DFT results

formula, space group, system, method, electronic heat capacity coefficient γ [mJ/(mol K²)]
LaTiMnB2, F222, -, PBEsol+DMFT, 25.260
Mn2As3P5, P1, -, PBEsol+DMFT, 2.15
ZrTi₂C₃, I4/mmm, -, PBEsol+DMFT, 1.698
Co₂AlSi₂, P3̄m1, -, PBEsol+DMFT, 3.870
Fe7Ni3, C2/m, +1% uniaxial strain along [001], PBEsol+DMFT, 204.3
WCoNi2Al4, P4/mmm, -, PBEsol+DMFT, 24.640
rutile vanadium dioxide (VO2), P4₂/mnm, -, PBEsol+DMFT, 20.382
W₂MoCrN₄, P6̄2m, -, PBEsol+DMFT, 16.768
NbMoAs₂, Imm2, -, PBEsol+DMFT, 4.232
Hf₃Ru₂Pt, P4/mmm, on the lattice of Hf3Ru2Ni, PBEsol+DMFT, 10.308
vanadium diselenide (VSe2), C2/m, -, PBEsol+DMFT, 7.134
Co2Pt5Ni3, C2/m, "(100) surface, 8.1 Å film", PBEsol+DMFT, 185.0